Simulation summary

SrH2PbO2BrCl (space group Cm); MACE-MPA-0 (machine-learned potential); unit cell volume (Z = 2): 311.8 Å³; volume per atom: 19.49 Å³
HfVNi₄ (space group Pmmn, no. 59); LDA; cell volume V: 144.9 Å³; number of formula units Z: 2; volume per atom: 12.07 Å³
bromellite (beryllium oxide); r²SCAN; cell volume V: 27.50 Å³; number of formula units Z: 2
Zn₂SiO₄ (zinc silicate) (space group Pbam, no. 55); PBEsol; volume of the conventional unit cell (14 atoms): 128.2 Å³; volume per atom: 9.157 Å³
B2 ZrRu; PBE; cell volume V: 34.94 Å³; number of formula units Z: 1
CsRb (space group P2₁/m, no. 11); PBE; conventional cell volume: 316.1 Å³; number of formula units Z: 2
CaGa₄ (space group C2/m, no. 12); PBEsol; unit cell volume (Z = 2): 195.8 Å³
HfTaGaC (space group P63mc); r²SCAN; cell volume (Z = 2): 120.3 Å³
GaAlN2 (space group P3m1); r²SCAN+rVV10; unit-cell volume: 43.36 Å³; number of formula units Z: 1
defect chalcopyrite ZnGa2S4 (space group I-4); PBE; unit cell volume (Z = 2): 303.0 Å³
GeHfO3 (space group R3m); HSE06; conventional cell volume (hexagonal axes): 211.8 Å³; number of formula units Z: 3; volume per atom: 14.12 Å³
Zr₂Co₂Cu (space group P4/mbm, no. 127); r²SCAN; volume of the unit cell (Z = 2): 153.4 Å³